DFT results

Compound  Symmetry  Theory  Remark  Enthalpy of formation [eV/atom]  measured
Li2ZnSiS4  I-4  r²SCANh  -  -1.20  -
YbLuGa4  Imm2  DFT (r2SCAN)  -  -0.61  -
Ge2Cl  P-3m1  r²SCAN+D4  -  -0.44  -
Na2NbWO5N  Pc  DFT (r2SCAN)  -  -2.25  -
Mn6AgZnC2  P4/mmm  PET-OMat-S (machine-learned potential)  -  -0.01  -
Pd4GeSi3  Pm  DFT (LDA)  doubtful: it includes the strain energy of another functional's geometry  -0.59  -
Fe6Rh9Sn5  I-4  DFT (PBE)  -  -0.25  -
NaNbF6  C2/m  r²SCAN+U  -  -3.38  -
TaMo3N4  P2/m  PET-MAD-S 1.6 (machine-learned potential)  -  -0.68  -
HfZrTi2N4  I-4m2  DFT (r2SCAN)  -  -1.89  -
PtGa2Se4  P2/m  r²SCAN+rVV10  -  -0.38  -
FeB-type TiSi  Pnma  DFT (r2SCAN)  -  -0.80  formation enthalpy -159 kJ/mol